Calculated properties

Q: What does rVV10 give for ordered TiS0.25Te1.75 (P3m1, trigonal) (in the Mo4STe7 lattice)?
A: The lowest optical phonon frequency at Γ (imaginary shown as negative) is 13.22 cm⁻¹.

Task: estimate the PBEsol result for the Ta-Ni compound TaNi5 (P-62m, hexagonal) (uniaxial [0001] strain of -1.5%).
Answer: lowest optical phonon frequency at Γ (imaginary shown as negative) 148.3 cm⁻¹

Task: estimate the PBEsol result for MnCoTe (F-43m) (+1.5% uniaxial strain along [111]).
Answer: lowest optical phonon frequency at Γ (imaginary shown as negative) 181.7 cm⁻¹

Q: What does PET-OMAD-S (machine-learned potential) give for the Ti-Au-In compound TiAu2In (Fm-3m, cubic)?
A: The lowest optical phonon frequency at Γ (imaginary shown as negative) is 82.64 cm⁻¹.

Task: estimate the r2SCAN result for InAl2PAs2 (Immm, orthorhombic).
Answer: lowest optical phonon frequency at Γ (imaginary shown as negative) 86.62 cm⁻¹

Q: What does PBEsol give for CaH2CdO2Cl2 (P3m1)?
A: The lowest optical phonon frequency at Γ (imaginary shown as negative) is 43.95 cm⁻¹, the ε∞ (isotropic average) is 3.375, the zero-frequency electronic refractive index (directional average) is 1.837 and the linear birefringence (e-ray index minus o-ray index) is -0.055.

Task: estimate the r2SCAN+D3(BJ) result for MgV2F6 (magnesium vanadium fluoride) (C2/m, monoclinic) (remark: not the ground state).
Answer: lowest optical phonon frequency at Γ (imaginary shown as negative) 82.70 cm⁻¹

Q: What does PBEsol give for Hf2IrAl3 (P63/mmc)?
A: The lowest optical phonon frequency at Γ (imaginary shown as negative) is 47.95 cm⁻¹.

Task: estimate the rVV10 result for Ta3S2 (tantalum sulfide) (I4/mmm, tetragonal).
Answer: lowest optical phonon frequency at Γ (imaginary shown as negative) 60.23 cm⁻¹

Q: What does PET-OMAD-S (machine-learned potential) give for TiSi2-type TiGe2?
A: The lowest optical phonon frequency at Γ (imaginary shown as negative) is 104.7 cm⁻¹.

Q: What does HSE06 give for D022 NbPd3 (I4/mmm) (+3.6% shear strain between [110] and [001])?
A: The lowest optical phonon frequency at Γ (imaginary shown as negative) is 135.6 cm⁻¹.

Task: estimate the PBEsol result for CaZn2Si (calcium zinc silicide) (R-3m, rhombohedral).
Answer: lowest optical phonon frequency at Γ (imaginary shown as negative) 50.80 cm⁻¹

Q: What does r2SCAN give for Be3ZnSe4 (beryllium zinc selenide) (P-43m, cubic) (pressurized to 10 GPa)?
A: The lowest optical phonon frequency at Γ (imaginary shown as negative) is 102.1 cm⁻¹, the ε∞ (isotropic average) is 5.910, the zero-frequency electronic refractive index (directional average) is 2.431 and the linear birefringence (e-ray index minus o-ray index) is 0.000.

Q: What does PBEsol give for WAs2 (tungsten arsenide) (C2/m, monoclinic)?
A: The lowest optical phonon frequency at Γ (imaginary shown as negative) is 118.1 cm⁻¹.

Q: What does HSE06+D3 give for Cl (P2_1/c, monoclinic) (remark: doubtful: it relaxed to a cell whose proportions differ from the given one's by over 8%)?
A: The lowest optical phonon frequency at Γ (imaginary shown as negative) is 43.96 cm⁻¹.

Task: estimate the PET-OMat-S (machine-learned potential) result for InAl4N2P3 (R3m).
Answer: lowest optical phonon frequency at Γ (imaginary shown as negative) 58.66 cm⁻¹

Task: estimate the rVV10 result for VN2S6 (R3, rhombohedral) (+2.25% biaxial (0001) strain at constant perpendicular cell length).
Answer: lowest optical phonon frequency at Γ (imaginary shown as negative) 111.2 cm⁻¹

Task: estimate the r2SCAN result for the Ti-Rh-Ag compound TiRhAg2 (I4/mmm, tetragonal) (pressurized to 3 GPa) (remark: doubtful).
Answer: lowest optical phonon frequency at Γ (imaginary shown as negative) 64.23 cm⁻¹

Task: estimate the PET-OMat-S+D3(BJ) (machine-learned potential) result for HfSSe (P3m1, trigonal) (pressurized to 4 GPa).
Answer: lowest optical phonon frequency at Γ (imaginary shown as negative) 24.90 cm⁻¹

Q: What does PET-MAD-S 1.6+D3(BJ) (machine-learned potential) give for ordered Hf0.5Ti0.5S2 (I-4, tetragonal)?
A: The lowest optical phonon frequency at Γ (imaginary shown as negative) is 81.28 cm⁻¹.

Q: What does PET-OMAD-S (machine-learned potential) give for the Ta-Nb-Ni-Pd compound Ta4Nb4NiPd3 (I4mm, tetragonal) (pressurized to 1.5 GPa)?
A: The lowest optical phonon frequency at Γ (imaginary shown as negative) is 49.18 cm⁻¹.

Task: estimate the HSE06 result for Al4NP2Sb (P-4m2, tetragonal) (+0.8% biaxial strain parallel to (110)).
Answer: lowest optical phonon frequency at Γ (imaginary shown as negative) 70.90 cm⁻¹

Q: What does LDA give for the Sr-Hf-Au compound SrHfAu2 (P4/mmm, tetragonal)?
A: The lowest optical phonon frequency at Γ (imaginary shown as negative) is 76.71 cm⁻¹.

Q: What does PBEsol give for Ba2In3GaO8 (barium indium gallium oxide) (P3, trigonal)?
A: The lowest optical phonon frequency at Γ (imaginary shown as negative) is -138.4 cm⁻¹.

Task: estimate the r2SCAN+D3(BJ) result for CuSnS3 (R-3) (-2.25% uniaxial strain along [0001]).
Answer: lowest optical phonon frequency at Γ (imaginary shown as negative) 66.43 cm⁻¹

Q: What does PBEsol give for Rb2HfCl6 (P-3m1)?
A: The lowest optical phonon frequency at Γ (imaginary shown as negative) is 25.64 cm⁻¹, the ε∞ (isotropic average) is 3.061, the zero-frequency electronic refractive index (directional average) is 1.750 and the linear birefringence (e-ray index minus o-ray index) is -0.029.

Q: What does MACE-MPA-0 (machine-learned potential) give for the Zr-Zn compound ZrZn3 (Pm-3m, cubic)?
A: The lowest optical phonon frequency at Γ (imaginary shown as negative) is 98.62 cm⁻¹.

Q: What does HSE06 give for elpasolite Cs2KCuF6 (-1.6% biaxial strain parallel to (111))?
A: The lowest optical phonon frequency at Γ (imaginary shown as negative) is 62.98 cm⁻¹.

Task: estimate the PET-OMat-S (machine-learned potential) result for the Zr-In-Pb compound Zr5In2Pb (I4/mmm, tetragonal).
Answer: lowest optical phonon frequency at Γ (imaginary shown as negative) 85.53 cm⁻¹

Q: What does r2SCAN+D3(BJ)-ATM give for BiGaO3 (Cm) (at 6 GPa)?
A: The lowest optical phonon frequency at Γ (imaginary shown as negative) is 63.60 cm⁻¹, the ε∞ (isotropic average) is 5.344 and the zero-frequency electronic refractive index (directional average) is 2.312.

Task: estimate the r2SCAN result for CsMgAgSe2 (Cmme).
Answer: lowest optical phonon frequency at Γ (imaginary shown as negative) 26.51 cm⁻¹, ε∞ (isotropic average) 4.441 and zero-frequency electronic refractive index (directional average) 2.107

Q: What does rVV10 give for Mo2ReSSe5 (Cm) (-0.8% biaxial strain in the (001) plane)?
A: The lowest optical phonon frequency at Γ (imaginary shown as negative) is 57.16 cm⁻¹.